Simulation summary

We ran r2SCAN+rVV10 with HSE06 band edges on a silicon atom occupying an arsenic lattice site in tetragonal BaGe2As2 (P4_2mc) and found that its number of unpaired electrons in the 0 charge state is 1 and its number of unpaired electrons in the -1 charge state is 0.00.
We ran DFT-HSE06 on cubic IrPb2 (Fm-3m) (at the lattice parameters of IrSn2) and found that its DOS near EF (about ±0.2 eV) is 0.318 states/eV per atom and its mean carrier speed at the Fermi energy is 9.709 10⁵ m/s.
When orthorhombic Y3Pt4Al4 (Immm) is calculated with DFT-r2SCAN, the shear elastic modulus is 34.7 GPa, the Young's modulus E is 95.4 GPa, the Poisson's ratio is 0.37, the crystal density is 9.21 g cm⁻³, the bulk modulus B is 126 GPa and the universal anisotropy factor AU is 1.9.
We ran PET-OMat-S (machine-learned potential) on orthorhombic CsSnBr3 (Pnma) and found that its minimum optical phonon frequency ω_min at the Γ point (imaginary modes negative) is -25.26 cm⁻¹.
We ran DFT-r2SCAN on Al substituting for Si at the IrSi(001)/Si(111) interface (0.65×10¹⁴ cm⁻²) (remark: another sort of site lies lower; the contact is strongly strained; an idealized interface; this method failed its lab check) and found that its E(impurity at interface) − E(impurity in bulk Si) is -1.48 eV and its segregation energy E_seg from the IrSi interior is -0.39 eV.
When the cubic TiN(100)/orthorhombic FeB(110) interface is calculated with r2SCAN+rVV10, the interface separation energy is 2.19 J m⁻², the minimum distance across the interface d_min is 2.14 Å and the contact potential difference Φ(film) − Φ(substrate) is -2.12 eV.
When tetragonal BaRhAl4Si2 (P4/mmm) is calculated with DFT-PBEsol (remark: without LO-TO splitting), the highest Γ-point phonon frequency is 405 cm⁻¹.
We ran DFT (LDA) on cubic LaLuMn2Al6 (Fm-3m) and found that its Hill-averaged Poisson ratio is 0.275, its polycrystalline longitudinal sound velocity is 5.595 km/s, its transverse sound velocity vt of the polycrystalline aggregate is 3.116 km/s and its θD from elastic constants is 393.2 K.